Computed values

Formula, Space group, Method, Remark, Result
Fe2SiSe, Cmcm, SevenNet-l3i5 (machine-learned potential), doubtful: it relaxed to a cell whose proportions differ from the given one's by over 8%, unit cell volume 235.1 Å³; number of formula units Z 4
fcc indium, -, PBEsol, -, unit cell volume 102.4 Å³; number of atoms in the cell 4
potassium telluride (K2Te), Fm-3m, r2SCAN+rVV10, -, unit cell volume 535.4 Å³; number of formula units Z 4
InAu5, R32, r2SCAN, -, unit cell volume (hexagonal axes) 325.7 Å³; number of atoms in the cell 18
sodium hexafluoroscandate (Na3ScF6), Fm-3m, r2SCAN+rVV10, -, unit cell volume 561.2 Å³; number of formula units Z 4
BSiGeP, P-4, PET-OMat-S (machine-learned potential), -, unit cell volume 259.4 Å³; number of formula units Z 4; volume per atom 16.21 Å³
BiSr4AsI2, P2/m, r2SCAN+rVV10, -, unit cell volume 303.0 Å³; number of formula units Z 1
Ni4BC, P4/mmm, OFR2, -, unit cell volume 54.63 Å³; number of formula units Z 1; volume per atom 9.104 Å³
ordered Ba0.5Sr0.5TiO3, I4mm, PBEsol, -, unit cell volume 245.7 Å³; number of atoms in the cell 20
GaCdAsSe, R3m, r2SCAN, -, unit cell volume (hexagonal axes) 306.3 Å³; number of atoms in the cell 12
Sn3Lu, Cmcm, r2SCAN, -, unit cell volume (16 atoms) 412.0 Å³
VNb4Ta3C6N2, Cm, PBEsol, -, unit cell volume (32 atoms) 348.6 Å³; volume per atom 10.89 Å³